InAlSe3 in R3m / vdW-DF / unit cell volume (hexagonal axes): 418.1 Å³ / number of formula units Z: 3
Ru4WTi5 in P4/mmm / PET-OMAD-S (machine-learned potential) / cell volume (10 atoms): 143.8 Å³
AlAgTlF7 in Imma / r2SCAN+rVV10 / conventional cell volume (Z = 4): 628.4 Å³ / volume per atom: 15.71 Å³
MoCr2O9 in Cmmm / DFT-PBE / cell volume (24 atoms): 328.6 Å³
Sc2Ir5GaSi2 in P4/mbm / DFT-r2SCAN / volume of the unit cell: 302.0 Å³ / number of formula units Z: 2
BaLaRh2In4 in Amm2 / DFT-r2SCAN / unit cell volume (16 atoms): 389.0 Å³
Al7N2P2Sb3 in R3m / PET-OMat-S (machine-learned potential) / unit cell volume (hexagonal axes, Z = 3): 884.8 Å³
Ni2LiAs2 in I4/mmm / PET-OMat-S (machine-learned potential) / unit-cell volume (10 atoms): 155.6 Å³
KSn2Se2S2 in P1 / DFT-r2SCAN / unit-cell volume (14 atoms): 444.1 Å³
Nb2CSi in Pmm2 / DFT (LDA) / volume of the conventional unit cell: 55.54 Å³ / number of formula units Z: 1
La3Zn2N3 in I4/mmm / DFT-r2SCAN / unit-cell volume (Z = 2): 287.4 Å³
HgPb2O2I2 in C2/m / DFT (LDA) / unit cell volume: 339.2 Å³ / number of atoms in the cell: 14